First-principles data

Pb$_{2}$Zn$_{2}$BiSbF$_{2}$ [P4mm] | BLYP | E$_{form}$ -0.9 eV/atom
Ti$_{5}$Tc$_{4}$Cu [P4/mmm] | r2SCAN | E$_{form}$ -0.5 eV/atom
Cu$_{2}$VO$_{5}$ [Pnnm] | r2SCAN | E$_{form}$ -1.4 eV/atom
UO3 [P4/mbm] | HSE06 | E$_{form}$ -3.3 eV/atom; vs expt.: UO3 (phase not stated): formation enthalpy = -294 kcal/mol, or -3.187 eV/atom (298 K)
Ba$_{2}$Ru$_{3}$O$_{10}$ [C2/m] | r2SCAN | E$_{form}$ -1.7 eV/atom
YScAg2 [Fm-3m] | LDA | E$_{form}$ -0.3 eV/atom
BaHfAu2Ga2 [P-6m2] | PBEsol | E$_{form}$ -0.6 eV/atom
La$_{5}$Pd$_{2}$O$_{12}$ [C2/m] | r2SCAN | E$_{form}$ -2.6 eV/atom
Hg$_{7}$Cu [Cmmm] | HSE06 | E$_{form}$ 0.0 eV/atom
Mg$_{3}$Ag$_{4}$Ga [R$\bar{3}$m] | r2SCAN | E$_{form}$ -0.2 eV/atom
β-erbium disilicate | r2SCAN | E$_{form}$ -3.5 eV/atom
Ca3MgU2N6 [C2/m] | r2SCAN | E$_{form}$ -1.5 eV/atom